Simulation summary

Calculations on fluorite-type PtSn2 (Fm-3m) (+1.5% biaxial strain parallel to (111)) with r2SCAN+SOC yield an average DOS within approximately ±0.2 eV of the Fermi level of 0.329 states/eV per atom, a Fermi velocity averaged over the Fermi surface of 8.349 10⁵ m/s, an E(ε) − E(0) of 4.109 meV per atom and a mean in-plane stress σ∥ (positive = tensile) of 1.955 GPa. Calculations on ordered Hf0.5Ti0.5SeTe (P-3m1) (under uniaxial strain of +1.5% in the [11-20] direction) with rVV10 yield an average DOS within approximately ±0.2 eV of the Fermi level of 0.522 states/eV per atom, an E(ε) − E(0) of 1.427 meV per atom and a uniaxial stress (+ tensile, − compressive) of 1.169 GPa. With HSE06, we obtain for Ir3Se2Te4 (C2/m) (-1.5% uniaxial strain along [100]) an average DOS within approximately ±0.2 eV of the Fermi level of 0.145 states/eV per atom. Calculations on the (10-10) surface of Ca2Pd6Sb3 (P-62m) (19.7 Å film) with r2SCAN (remark: doubtful) yield an average DOS within approximately ±0.2 eV of the Fermi level of 0.346 states/eV per atom. Calculations on YC (Cmcm) with PBEsol yield an average DOS within approximately ±0.2 eV of the Fermi level of 0.439 states/eV per atom and a Fermi velocity averaged over the Fermi surface of 4.776 10⁵ m/s. Calculations on CaYS2 (P4/mmm) with LAK yield an average DOS within approximately ±0.2 eV of the Fermi level of 0.289 states/eV per atom and a Fermi velocity averaged over the Fermi surface of 7.807 10⁵ m/s. Calculations on 1T-ZrTe2 (under +1.2% shear between [11-20] and [1-100]) with PBEsol yield an average DOS within approximately ±0.2 eV of the Fermi level of 0.322 states/eV per atom and a Fermi velocity averaged over the Fermi surface of 4.604 10⁵ m/s. Calculations on the (100) surface of Pd2CuAl (I4/mmm) (12.0 Å film) with HSE06 (remark: doubtful) yield an average DOS within approximately ±0.2 eV of the Fermi level of 0.237 states/eV per atom. With PBEsol, we obtain for VNi6Si (P4/mmm) (+1.6% axial strain along [100] at fixed cross-section) an average DOS within approximately ±0.2 eV of the Fermi level of 0.783 states/eV per atom, an E(ε) − E(0) of 2.815 meV per atom and a uniaxial stress (+ tensile, − compressive) of 5.286 GPa. Calculations on CoMoN2 (P63mc) with MS-PBEl yield an average DOS within approximately ±0.2 eV of the Fermi level of 0.270 states/eV per atom, a degree of spin polarisation around EF of -20.95 % and a largest on-site spin moment of 2.273 Bohr magnetons. With vdW-DF2, we obtain for SrCu2Ga (C2/m) an average DOS within approximately ±0.2 eV of the Fermi level of 0.538 states/eV per atom and a Fermi velocity averaged over the Fermi surface of 6.042 10⁵ m/s. With r2SCAN, we obtain for AgSn3 (R-3m) an average DOS within approximately ±0.2 eV of the Fermi level of 0.484 states/eV per atom and a Fermi velocity averaged over the Fermi surface of 10.66 10⁵ m/s. Calculations on Mn4RhCo3 (I4/mmm) with AM05 yield an average DOS within approximately ±0.2 eV of the Fermi level of 0.797 states/eV per atom, a degree of spin polarisation around EF of 80.08 % and a largest on-site spin moment of 2.884 Bohr magnetons. Calculations on the Ca2In3(100) surface (Fdd2) (10.8 Å thick layer) with r2SCAN+rVV10+SOC yield an average DOS within approximately ±0.2 eV of the Fermi level of 0.597 states/eV per atom. Calculations on Ca5Tl4Sn (P4/mmm) with r2SCAN+SOC yield an average DOS within approximately ±0.2 eV of the Fermi level of 0.476 states/eV per atom. With HSE12, we obtain for Au6LiAg (Cmmm) an average DOS within approximately ±0.2 eV of the Fermi level of 0.223 states/eV per atom. Calculations on ZnPtSn (F-43m) (using the MgPtSn cell parameters) with r2SCAN+SOC yield an average DOS within approximately ±0.2 eV of the Fermi level of 0.396 states/eV per atom and a Fermi velocity averaged over the Fermi surface of 10.34 10⁵ m/s. With r2SCAN, we obtain for the Rh3Pt(0001) surface (P63/mmc) (4.4 Å thick layer) (remark: doubtful) an average DOS within approximately ±0.2 eV of the Fermi level of 1.551 states/eV per atom. Calculations on Pd5PbAs (P4/mmm) (-0.8% biaxial strain parallel to (001)) with PBEsol (remark: doubtful) yield an average DOS within approximately ±0.2 eV of the Fermi level of 0.407 states/eV per atom and an E(ε) − E(0) of 1.302 meV per atom. Calculations on Ni2AgCu2Al5 (C2/m) (-1.2% biaxial strain parallel to (010)) with PBEsol yield an average DOS within approximately ±0.2 eV of the Fermi level of 0.275 states/eV per atom and a mean in-plane stress σ∥ (positive = tensile) of -3.185 GPa. Calculations on La4RhCu3 (Pmm2) with r2SCAN yield an average DOS within approximately ±0.2 eV of the Fermi level of 0.865 states/eV per atom, a G_Hill of 10.59 GPa, a Hill-averaged Young's modulus of 29.87 GPa, an isotropic Poisson ratio (VRH) of 0.410, a longitudinal wave velocity of the polycrystalline aggregate of 3.125 km s⁻¹ and an isotropic aggregate VS of 1.220 km s⁻¹. Calculations on TiCo2ZnGe2 (P-3m1) (using the ScCo2ZnGe2 cell parameters) with r2SCAN yield an average DOS within approximately ±0.2 eV of the Fermi level of 0.742 states/eV per atom, a direction-averaged ωp of 3.179 eV, a free-carrier plasma energy in the ab plane of 3.111 eV, a ħω_p,c of 3.312 eV, a direction-averaged resistivity scaling figure of merit (ρ0λ) of 15.54 10⁻¹⁶ Ω m² and a ρλ perpendicular to the c-axis of 16.63 10⁻¹⁶ Ω m². With LDA, we obtain for Ir3Co (I4/mmm) (under uniaxial strain of -2% in the [001] direction) an average DOS within approximately ±0.2 eV of the Fermi level of 1.246 states/eV per atom, a Fermi velocity averaged over the Fermi surface of 4.118 10⁵ m/s and a largest on-site spin moment of 0.000 Bohr magnetons. With r2SCAN, we obtain for Cu2HgGeSTe3 (Cm) an average DOS within approximately ±0.2 eV of the Fermi level of 0.041 states/eV per atom.